Pb2Sn2SeS2Te (space group Pmmm)
functional: MACE-MPA-0 (machine-learned potential)
remark: doubtful: the cell and its end members may not have kept one structure
excess enthalpy over a mechanical mixture of Pmmm Pb₂Sn₂Se₃Te and Pmmm Pb₂Sn₂S₃Te: 10.05 meV/atom